First-principles data

HSE06 + spin-orbit coupling run on HgCdTeSe (R3m) finished: Seebeck coefficient α at 300 K without doping = -102 μV K⁻¹, Seebeck coefficient α at 600 K without doping = -79 μV K⁻¹, Seebeck coefficient α at 900 K without doping = -72 μV K⁻¹
MACE-MPA-0+D3(BJ) (machine-learned potential) run on stannite Cu2ZnGeS4, uniaxial strain ε = +0.8% along [001] finished: lowest zone-center optical phonon frequency (negative if imaginary) = 72.82 1/cm
r²SCAN run on CuV2Te4 (Pm) finished: heat of formation = -0.43 eV per atom
r2SCAN+rVV10 run on glassy As0.2Te0.6Se0.07S0.13 (remark: a learned potential made the glass) finished: cv (harmonic, 500 K) = 0.243 J g⁻¹ K⁻¹, cv (harmonic, 600 K) = 0.244 J g⁻¹ K⁻¹
r2SCAN+rVV10 run on CaPdSb (1 0 0) surface (Pnma) finished: surface energy σ = 1.08 J/m^2
r²SCAN run on TiPtAl (P63/mmc) finished: average volume per atom = 15.6 Å^3/atom
r2SCAN + spin-orbit coupling run on BaBe2(BO3)2 (Fddd), hole-type charge carriers finished: (PF/τ)_max (300 K) = 13 ×10¹⁰ W/(m K² s), (PF/τ)_max (600 K) = 28 ×10¹⁰ W/(m K² s), (PF/τ)_max (900 K) = 31 ×10¹⁰ W/(m K² s)
r2SCAN and r2SCAN+rVV10 run on AgAlSiTe4 (I-4) finished: electronic part of the relative permittivity (εel) = 8.69, ionic contribution to the dielectric constant = 1.76, optical refractive index = 2.95, double refraction = 0.003, electronic zero-frequency reflectivity R(0) = 0.243, electronic polarizability = 36.5 Å³ per formula unit
r2SCAN+rVV10 with HSE06 band edges run on cubic InP(110)/cubic PbS(110), coincidence cell 2 finished: ΔEv (InP relative to PbS) = -0.304 eV, ΔEc (InP relative to PbS) = 0.635 eV
HSE run on CaCo4O8 (C2/m) finished: calculated bandgap = 1.67 eV
r2SCAN+rVV10 run on hexagonal Ru(0001)/cubic Pd3Sn(111) finished: interfacial work of separation = 4.11 J/m^2, shortest interfacial contact distance = 2.77 Å, contact potential difference (CPD) = 0.20 eV
rVV10+U run on CdZn4S2Te3 (R3m) finished: CBM effective mass = 0.09 m_e
r²SCAN run on Mg2MnAl3 (Cmcm) finished: (ρλ)_max (worst transport axis) = 39.8 ×10⁻¹⁶ Ω m²
r²SCAN run on K2SrAcO4 (P2/m) finished: (ρλ)_max (worst transport axis) = 204 ×10⁻¹⁶ Ω m², current spin polarization = -99 %
rSCAN run on In2Sn7 (P-31m) finished: N(E) within ~0.2 eV of EF = 0.422 states/eV per atom
r²SCAN run on Al2PAs (I-42d) finished: average volume per atom = 21.6 Å^3/atom
r²SCAN run on Ti3Fe2Ga (P4/mmm) finished: heat of formation = -0.33 eV per atom
r²SCAN run on Ta2Nb4SbS7 (Pm) finished: K0 = 79 GPa
r2SCAN+U run on K2Fe4Cm2O11 (Cmmm) finished: Fermi-level density of states = 0.15 per eV per atom
r2SCAN+rVV10 run on cubic PbTiO3(110)/rhombohedral Bi2Te3(0001) finished: interfacial work of separation = 0.29 J/m^2, shortest interfacial contact distance = 3.28 Å
r²SCAN run on ScZnAl2 (Cmcm) finished: interband imaginary permittivity ε″ at 3 eV = 18, interband imaginary permittivity ε″ at 5 eV = 11
r2SCAN+rVV10 run on Fm-3m RbI(100) on R-3c LaAlO3(11-20) finished: interfacial work of separation = 0.58 J/m^2, shortest interfacial contact distance = 2.71 Å, interfacial dipole shift = -0.82 eV
r2SCAN with HSE06 band edges run on SrCa(CO3)2 (Pmc21), La substitutional on Ca (remark: further charges may be stable) finished: spectral width of the emission at T = 300 K (h⁺ capture, initial q = -1) = 1.00 eV
r²SCAN run on BaRuF6 (R-3m), Mössbauer hyperfine parameters of 99Ru finished: Ru isomer shift δ (vs. Ru metal) = -0.32 mm/s, Ru Mössbauer quadrupole coupling constant e²qQ = 1.91 mm/s, ruthenium electric field gradient (Vzz) = 24.7 ×10²¹ V/m², asymmetry parameter of the electric field gradient at Ru = 0.46
r²SCAN run on ordered Mg0.5Zn0.5Al (I4/mmm) finished: wavelength of the reflectance dip = 720 nm, R at the reflectance dip = 75 %
HSE run on zinc-blende ZnSe (F-43m), In on Zn's site next to a vacancy of Zn finished: binding energy Eb (In_Zn[+] + Va_Zn[-] → (In_Zn-Va_Zn)[0], positive = bound) = 0.57 eV, binding energy Eb (In_Zn[+] + Va_Zn[2-] → (In_Zn-Va_Zn)[-], positive = bound) = 0.85 eV
r2SCAN shifted to the HSE06 gap run on LiVCoAl (F-43m) finished: n(0) = 5.36, electronic part of the relative permittivity (εel) = 28.7, real refractive index (589 nm) = 4.69, direct absorption onset at α = 1 μm⁻¹ = 1.31 eV, calculated absorption onset energy minus bandgap = 0.35 eV, direct absorption onset at α = 10 μm⁻¹ = 1.41 eV
r²SCAN run on Y4Pt5Zn (C2/m) finished: ħω_p (intraband, unscreened) = 3.43 eV, lowest unscreened intraband plasma energy over electric-field directions = 2.66 eV, lowest bulk plasmon energy = 12.81 eV, quasi-static Q_LSPR (−ε1/ε2) at 633 nm = 0.05, fraction of incident sunlight absorbed by an opaque specimen = 42 %, T_lum (film thickness 10 nm) = 30 %
HSE06+D3 run on GeSe2 (I41/a) finished: calculated bandgap = 2.45 eV [experiment: GeSe2 (amorphous): optical gap 2.2 eV (optical absorption)]
HSE run on Gd2Mo4O15 (P-1) finished: electronic part of the relative permittivity (εel) = 3.63, optical refractive index = 1.91, double refraction = 0.081, electronic zero-frequency reflectivity R(0) = 0.097, electronic polarizability = 35.6 Å³ per formula unit
r²SCAN run on Sr3Cu2Fe2O5Se2 (I4/mmm) finished: minimum iron–oxygen bond distance d_min = 1.87 Å, minimum copper–selenium bond distance d_min = 2.50 Å, minimum strontium–oxygen bond distance d_min = 2.53 Å
r²SCAN run on Nd5Ge3C (P63/mcm) finished: pressure derivative of the highest mode frequency = 6.8 cm-1/GPa, Gruneisen parameter of the highest phonon mode = 0.96, minimum Grüneisen coefficient of vibrational modes with wavenumbers of at least 50 cm-1 = -0.2, K = 71 GPa